Computed values

Within r2SCAN meta-GGA, La3Ti2O7 (space group I4/mmm, tetragonal) is found to have a NN Ti–O separation of 1.96 angstrom and a NN La–O separation of 2.34 angstrom.

Within r2SCAN meta-GGA, Ti6MnFe5 (space group Cmmm, orthorhombic) is found to have a volume per atom of 12.7 Å3/atom.

V6Mo (space group R-3, rhombohedral) was studied in r2SCAN meta-GGA (remark: metallic, and in good metals electrons carry most of the heat), where its carrier thermal conductivity LσT at 300 K calculated with PBEsol equals 28 W/m·K, its Pugh ratio (K/G) equals 4.49, its vl equals 6.16 km/s, its vt equals 2.55 km/s, its vm equals 2.89 km/s, its TD equals 360 K and its minimum lattice thermal conductivity equals 1.1 W/m·K.

Within r2SCAN meta-GGA, Y4Ni3Ru (space group P4/mmm) is found to have a partial DOS of Y 4d states at EF per eV and Y atom of 0.40, a partial DOS of Ni 3d states at EF per eV and Ni atom of 0.38 and a partial DOS of Ru 4d states at EF per eV and Ru atom of 0.22.

painite (CaAl9ZrO15(BO3)) (T/K = 300) was studied in r2SCAN meta-GGA, where its a-axis lattice thermal conductivity equals 5.4 W/m·K, its κph ∥ b equals 5.4 W/m·K and its c-axis lattice thermal conductivity equals 8.3 W/m·K.

Within r2SCAN meta-GGA, MoPt2 (space group Cmcm) is found to have a NN Mo–Pt separation of 2.74 angstrom.

Within r2SCAN+rVV10, a film of hexagonal Sr(10-11) on cubic Mo3Ge(110) is found to have an interfacial work of separation of 2.36 J/m^2, a shortest nearest-neighbor distance across the interface of 3.21 angstrom and a contact potential difference V_CPD of -1.37 eV.

Na2CaIrO4 (space group P2/m, monoclinic) was studied in r2SCAN meta-GGA, where its cohesive energy with SOC equals 4.57 eV atom⁻¹.

MnCu4Zn5 (space group P4/mmm, tetragonal) was studied in r2SCAN meta-GGA, where its B0 equals 123 GPa.

ZnFeGaO4 (space group Imma, orthorhombic) (T/K = 600) was studied in r2SCAN+U, where its phonon frequency at 50% of cumulative κ_lat (grain size 100 nm) equals 88 1/cm and its phonon frequency at 90% of cumulative κ_lat (grain size 100 nm) equals 242 1/cm.

NbSeCl3 (space group P2/c, monoclinic) was studied in HSE06 with spin–orbit coupling, where its Seebeck coefficient α without doping (second most conductive axis, T = 900 K) equals 236 uV/K and its intrinsic thermopower along the third most conductive direction at 900 K equals 392 uV/K.

As32Sn13Se55 glass was studied in r2SCAN with HSE06's shift (remark: a learned potential made the glass), where its refractive index at a wavelength of 1550 nm equals 3.222.

K2PdI4 (space group I4/mmm) was studied in r2SCAN+rVV10, where its unsigned quadrupole coupling constant (QCC) of I equals 871 MHz and its highest pure quadrupole resonance frequency of iodine equals 261 MHz.

Within r2SCAN meta-GGA, amorphous Zr71Au19Cu10 (remark: a learned potential made the glass; this method failed its lab check) is found to have a κe + κph at 300 K of 4.78 W/m·K, an electronic contribution to the thermal conductivity at 300 K of 4.29 W/m·K and a lattice thermal conductivity κL at 300 K of 0.49 W/m·K.

Within DFT (PBEsol), Cu5Ge (space group C2/m) is found to have an electronic density of states near the Fermi level (within about 0.2 eV) of 0.299 states/eV per atom.

MgHg2Zn2Se5 (space group I-4m2, tetragonal) was studied in HSE06 hybrid DFT, where its calculated min. direct gap equals 1.389 eV.

Within r2SCAN+U, NiP2O7 (space group C2, monoclinic) is found to have a hole effective mass at 17° from the a axis of 2.9 m_e, a hole effective mass at 17 degrees from the direction perpendicular to the ab plane of 5.8 m_e and a hole effective mass along [010] of 26 m_e.

Within r2SCAN meta-GGA, stannite CuZn2InS4 is found to have a lowest zone-centre optic mode frequency (negative when imaginary) of 82.65 1/cm, an isotropic average of the lattice thermal conductivity tensor at 300 K of 13.01 W/m·K, a κph(300 K) perpendicular to the c axis of 13.06 W/m·K, a phonon thermal conductivity along the c-axis at 300 K of 12.91 W/m·K and an isotopically pure lattice thermal conductivity κ_pure at 300 K, averaged over x, y and z of 13.20 W/m·K.

ordered ZnGa0.5Al0.5 (space group P4/mmm, tetragonal) was studied in r2SCAN meta-GGA, where its average Bader volume per Zn atom equals 15.5 Å3, its average Bader volume per Ga atom equals 18.1 Å3 and its average Bader volume per Al atom equals 12.8 Å3.

ordered In0.5Al0.5S (space group C2/m, monoclinic) (T/K = 300) was studied in r2SCAN+rVV10, where its lattice thermal conductivity along the a axis within a single 100 nm grain equals 0.73 W/m·K, its lattice contribution to the thermal conductivity along b within one grain of size 100 nm equals 3.8 W/m·K and its lattice contribution to the thermal conductivity along c within one grain of size 100 nm equals 0.74 W/m·K.

Within r2SCAN meta-GGA, La6C2NSe3 (space group C2/m, monoclinic) is found to have a B0 of 88 GPa.

BaPdBiSb (space group Cmcm) was studied in r2SCAN+rVV10, where its ratio of absorption cross-section to particle volume for a small sphere suspended in water at wavelengths of 400 to 700 nm equals 23 μm²/μm³ and its ratio of absorption cross-section to particle volume for a small sphere suspended in water at wavelengths of 700 to 1350 nm equals 7.2 μm²/μm³.

K(110)/NiSi(210) (MnP type) was studied in r2SCAN+rVV10, where its interfacial work of separation equals 1.53 J/m^2, its interfacial work of adhesion (bounded above by 2γ of the metal) equals 0.26 J/m^2, its contact angle equals 0 deg and its interfacial spacing d equals 1.81 angstrom.

Within r2SCAN meta-GGA, Zn4Ga5Al2 (space group C2/m, monoclinic) is found to have a Vzz at the Al nucleus of -1.84 ×10²¹ V/m², an EFG asymmetry parameter η at the Al site of 0.85, an unsigned quadrupole coupling constant (QCC) of Al of 6.52 MHz and a highest pure quadrupole resonance frequency of aluminum of 1.77 MHz.